Computed values

We ran r²SCAN on Cu$_{2}$Al$_{3}$ with 4 of 8 Cu atoms replaced by Fe and 1 of 12 Al atoms by Pb (remark: it fails the test of stability) and found that its volumetric change from elements to compound is -0.567 %, its formation energy relative to the pure elements is -0.132 eV/atom and its E(compound) − E(competing phases) is 0.062 eV/atom.
We ran r²SCAN on Sr2RhCu2 (Immm) and found that its energy above the ground-state hull is 47 meV/atom, its E$_{coh}$ is 3.50 eV/atom, its D(E$_{F}$) is 0.42 per eV per atom, its bare electronic specific heat coefficient γ is 5.00 mJ/(mol K²) and its crystallographic density D$_{x}$ is 6.10 g/cm3.
When monoclinic Cu$_{2}$SiS$_{3}$ is calculated with r²SCAN, the lattice vibrational entropy at 50 K is 17.4 J/(mol K), the lattice vibrational entropy at 100 K is 53.4 J/(mol K), the lattice vibrational entropy at 200 K is 118.2 J/(mol K), the lattice vibrational entropy at 298 K is 166.8 J/(mol K), the lattice vibrational entropy at 600 K is 264.0 J/(mol K) and the lattice vibrational entropy at 1000 K is 338.4 J/(mol K).
We ran PBEsol+DMFT on Ti$_{3}$Ga (Pm$\bar{3}$n, no. 223) and found that its γ is 16.580 mJ/(mol K²).
When TiNb$_{2}$ (Cmmm, no. 65) is calculated with PBEsol+DMFT, the γ is 14.118 mJ/(mol K²).
When MnIr$_{3}$ (Pm$\bar{3}$m, no. 221) is calculated with PBEsol+DMFT, the γ is 24.692 mJ/(mol K²).
When NbCo$_{3}$ (I4/mmm, no. 139) is calculated with PBEsol+DMFT, the γ is 27.184 mJ/(mol K²).
We ran PBEsol+DMFT on SnVPt$_{2}$Se$_{8}$ (P2/m, no. 10) and found that its γ is 46.20 mJ/(mol K²).
Measurements on ZrSiO4 (I41/amd) find a linear thermal expansion coefficient of 4 10⁻⁶/K (zircon, ceramic, mean), a Grüneisen parameter of 1.071 (zircon, 298 K), a heat capacity of 98.8 J/(mol K) (zircon, 298 K) and a standard entropy of 82.52 J/(mol K) (zircon, 298 K). When ZrSiO4 (I41/amd) is calculated with r²SCAN, the mean coefficient of linear thermal expansion at room temperature is 2.821 ppm/K, the heat-capacity-weighted average of the mode Grüneisen parameters at room temperature is 0.760, the isobaric heat capacity C$_{p}$ at room temperature is 99.42 J/(mol K) and the entropy at 298.15 K is 83.40 J/(mol K).
We ran r²SCAN on Ti$_{5}$Ga$_{3}$O (P6$_{3}$/mcm, no. 193) and found that its energy above the ground-state hull is 0.0 meV/atom, its E$_{coh}$ is 4.93 eV/atom, its D(E$_{F}$) is 0.52 per eV per atom, its bare electronic specific heat coefficient γ is 10.98 mJ/(mol K²) and its crystallographic density D$_{x}$ is 5.94 g/cm3.
When WSeS (P-3m1) is calculated with r²SCAN+rVV10, the lattice vibrational entropy at 50 K is 6.0 J/(mol K), the lattice vibrational entropy at 100 K is 21.6 J/(mol K), the lattice vibrational entropy at 200 K is 54.0 J/(mol K), the lattice vibrational entropy at 298 K is 78.9 J/(mol K), the lattice vibrational entropy at 600 K is 128.1 J/(mol K) and the lattice vibrational entropy at 1000 K is 165.6 J/(mol K).
We ran PBEsol+DMFT on MnCo (P4/mmm, no. 123) (remark: not the ground state) and found that its γ is 18.120 mJ/(mol K²).
When SrLu3AlSiO9 (P21/c) is calculated with r²SCAN, harmonic, the upper-to-lower edge frequency ratio of the lowest phonon band gap (r2SCAN, 1 if no gap) is 1.14, the zero-point vibrational energy (ZPVE) from the r2SCAN meta-GGA is 71.1 meV/atom and the vibrational entropy S$_{vib}$ at 298 K (r2SCAN) is 300 J/(mol K).
We ran r²SCAN on BaCu2Sn2 (I4/mmm) and found that its energy above the ground-state hull is 56 meV/atom, its E$_{coh}$ is 3.63 eV/atom, its D(E$_{F}$) is 0.38 per eV per atom, its bare electronic specific heat coefficient γ is 4.40 mJ/(mol K²), its crystallographic density D$_{x}$ is 6.97 g/cm3 and its formation energy with SOC is -0.363 eV/atom.
When Heusler ScCu$_{2}$In (Fm$\bar{3}$m, no. 225) is calculated with PET-OMAD-S (machine-learned potential), the min. optical phonon freq. at Γ (imag. as negative) is 118.6 cm⁻¹, the mean coefficient of linear thermal expansion at room temperature is 16.66 ppm/K, the heat-capacity-weighted average of the mode Grüneisen parameters at room temperature is 2.015, the isobaric heat capacity C$_{p}$ at room temperature is 98.12 J/(mol K) and the entropy at 298.15 K is 146.64 J/(mol K).
When Y$_{3}$Pd$_{5}$Si (Imma, no. 74) is calculated with r²SCAN, the energy above the ground-state hull is 0.0 meV/atom, the E$_{coh}$ is 5.15 eV/atom, the D(E$_{F}$) is 0.43 per eV per atom, the bare electronic specific heat coefficient γ is 9.09 mJ/(mol K²) and the crystallographic density D$_{x}$ is 8.03 g/cm3.
We ran r²SCAN on BaMnP2S8 (P-3) and found that its C$_{V}$ at 50 K is 70 J/(mol K), its C$_{V}$ at 100 K is 149 J/(mol K), its C$_{V}$ at 200 K is 228 J/(mol K), its C$_{V}$ at 298 K is 260 J/(mol K), its C$_{V}$ at 600 K is 288 J/(mol K) and its C$_{V}$ at 1000 K is 295 J/(mol K).
When CsMo$_{3}$S$_{3}$ (P6$_{3}$/m, no. 176) is calculated with r²SCAN, the energy above the ground-state hull is 0.0 meV/atom, the E$_{coh}$ is 4.75 eV/atom, the D(E$_{F}$) is 0.008 per eV per atom, the bare electronic specific heat coefficient γ is 0.133 mJ/(mol K²) and the crystallographic density D$_{x}$ is 5.05 g/cm3.
We ran r²SCAN on Sc$_{3}$ZrO$_{6}$ (P2$_{1}$/m, no. 11) and found that its energy above the ground-state hull is 70 meV/atom, its E$_{coh}$ is 7.16 eV/atom, its D(E$_{F}$) is 0.06 per eV per atom, its bare electronic specific heat coefficient γ is 1.4 mJ/(mol K²) and its crystallographic density D$_{x}$ is 4.83 g/cm3.
Experimentally, VB2 (P6/mmm) has a Sommerfeld coefficient of 4.83 mJ/(mol K²). When vanadium diboride (VB2) (P6$_{3}$/mmc, no. 194) is calculated with PBEsol+DMFT, the γ is 1.464 mJ/(mol K²).
When NbTa$_{2}$W$_{5}$ (Pm, no. 6) is calculated with PBEsol+DMFT, the γ is 9.744 mJ/(mol K²).
We ran r²SCAN on Mg8Pt6Sb (R-3) and found that its energy above the ground-state hull is 109 meV/atom, its E$_{coh}$ is 4.08 eV/atom, its D(E$_{F}$) is 0.41 per eV per atom, its bare electronic specific heat coefficient γ is 14.7 mJ/(mol K²), its crystallographic density D$_{x}$ is 8.83 g/cm3 and its formation energy with SOC is -0.686 eV/atom.
We ran PBEsol+DMFT on TaPd$_{2}$In (P4/mmm, no. 123) and found that its γ is 5.620 mJ/(mol K²).
We ran r²SCAN+rVV10 on Sr$_{2}$ZnSbP (Cmc2$_{1}$, no. 36) and found that its lattice vibrational entropy at 50 K is 27.0 J/(mol K), its lattice vibrational entropy at 100 K is 76.5 J/(mol K), its lattice vibrational entropy at 200 K is 148.0 J/(mol K), its lattice vibrational entropy at 298 K is 194.5 J/(mol K), its lattice vibrational entropy at 600 K is 279.5 J/(mol K) and its lattice vibrational entropy at 1000 K is 343.0 J/(mol K).